At the DD-r2SCANH level, Li2TaNbO6 in Imm2 shows a calculated lowest direct band-gap energy E<sub>dir</sub> of 4.916 eV. At the r2SCAN meta-GGA level, Sc<sub>3</sub>MnRh<sub>4</sub> intermetallic in R-3m shows a L* (CIELAB colour) of 75, a CIELAB a* of 4, a b* (CIELAB color) of 12 and a C* of 12.